r²SCAN predicts that monoclinic CoGe has a real part of the dielectric constant at a wavelength of 633 nm of 1.8 and an Im(ε) at 633 nm of 16.
r²SCAN predicts that RbOH·H2O (Cmc21) (remark: without LO-TO splitting) has a maximum zone-center phonon frequency (no LO-TO splitting) of 3705 cm⁻¹.
r²SCAN gives ZnBe2S3 (Imm2) (temperature: 300) a lattice contribution to the c-axis thermal conductivity at 300 K from Boltzmann transport theory at the r2SCAN level of 26.48 W/mK.
r²SCAN predicts that Rh2AuIn (P4/mmm) has an EFG V_zz (Rh) of -1.80 ×10²¹ V/m² and a η of the EFG at In of 0.00.
r²SCAN+U gives Ca2MnTa2O8 (C2/c) an electron DOS effective mass of 8.0 m₀, a conduction band effective density of states N_c at 300 K of 5.6e+20 per cm³, a spacing of the two lowest conduction bands in the spin channel of the CBM of 0.00 eV, a hole effective mass m_h* of 11 m₀, a valence band DOS mass of 12 m₀ and an effective valence band density of states (300 K) of 1e+21 per cm³.
r²SCAN predicts that Ti40Co31Zr16B13 glass (remark: a learned potential made the glass) has a density ρ of 6.222 g/cm³ and an E_form of -0.188 eV atom⁻¹.
HSE06 predicts that Cd2Si2As3P (C2) has a ΔE_f of -0.21 eV atom⁻¹.
r²SCAN gives Hf3Mn (Immm) a mean interband ε″ (800–2500 nm) of 30.
r²SCAN gives Mg2Pt2Sn (Immm) a G of 35.6 GPa, a modulus of elasticity in tension of 96.1 GPa, a negative ratio of transverse to axial strain of 0.35, a density ρ of 9.89 g/cm³, a modulus of hydrostatic compression of 96.8 GPa and a universal anisotropy index (5G_V/G_R + K_V/K_R − 6) of 3.7.
r²SCAN+U+rVV10 predicts that Co3O2(TeO3) (P1) has a density ρ of 5.73 g/cm³, an energy relative to competing phases of 67 meV atom⁻¹ and a DOS(E_F) of 0.12 per eV per atom.
PBEsol predicts that Ga2Al2As3Bi (Fmm2) has a ΔE_f of -0.23 eV atom⁻¹.
r²SCAN+rVV10 gives Rb3Ce3MgS8 (R-3m) a magnetic moment per atom of 0.07 μB per atom.
r²SCAN gives SrFe2Ga9 (P6/mmm) a d ln μ/d ln V of the magnetic moment μ of 2.90 and a modulus of hydrostatic compression of 79.7 GPa.
PBEsol predicts that Na2CaGeCl6 (R3) has a ΔE_f of -1.72 eV atom⁻¹.
r²SCAN predicts that L12 ErAl3 has a D(E_F) of 0.27 per eV per atom.
r²SCAN predicts that VFeNiRu (Pmmm) has an intraband plasma frequency of 4.93 eV, a v_F,rms of 4.16 ×10⁵ m/s, a ρλ of 9.05 ×10⁻¹⁶ Ω m², a smallest intraband plasma frequency of 4.64 eV, a ħω_p (max) of 5.43 eV and an electrical resistivity times electron mean free path (ρ·λ) for transport along the best axis of 6.88 ×10⁻¹⁶ Ω m².
HSE06 gives Rb4KI5 (I4/mmm) a V/N of 50.5 Å³/atom.
r²SCAN+rVV10 predicts that the hexagonal Cd (0001)/bcc Li (111) interface has a separation work of 1.27 J/m^2, a shortest nearest-neighbor distance across the interface of 2.71 Å and a contact potential V_c of 0.94 eV.
PBEsol predicts that the point defect Pb_Se^0 (site 1 of 3) in Pb5SSe3Te (Cm) (30-site supercell, all Δμ = 0 relative to the elemental phases) (remark: doubtful) has a formation energy of 2.47 eV.
r²SCAN gives GdY2Pd3In3 (Amm2) an intraband plasma frequency of 3.62 eV, a v_F,rms of 4.03 ×10⁵ m/s, a ρλ of 17.7 ×10⁻¹⁶ Ω m², a smallest intraband plasma frequency of 2.87 eV, a ħω_p (max) of 4.73 eV and an electrical resistivity times electron mean free path (ρ·λ) for transport along the best axis of 10.9 ×10⁻¹⁶ Ω m².
r²SCAN+rVV10 gives GeSF2 (Pnna) a compression modulus of 12 GPa.
r²SCAN gives EuCo2P2 (I4/mmm) a σ_abs/V for a small spherical nanoparticle in water at λ = 400–700 nm of 24 μm²/μm³ and a σ_abs/V for a small spherical nanoparticle in water at λ = 700–1350 nm of 7.5 μm²/μm³.
r²SCAN gives SrIrPdGa2 (P4/nmm) a total DOS at the Fermi energy calculated with SOC of 0.40 per eV per atom.
HSE06+SOC gives hole transport in Ba2MgP2 (Ibam) a maximum S²σ/τ at 300 K for abs(S) ≥ 100 μV/K of 11 ×10¹⁰ W/(m K² s).